Computed values

BeZn3Te4 [P-43m] (+1.5% biaxial strain in the (111) plane, other dimensions held) was studied in PBEsol+D3(BJ), where its calculated E_g (direct) equals 1.741 eV.
Within r²SCAN, Co3Ni5 [#65] is found to have an a* minus b* in the CIE L*a*b* colour space of 0.7.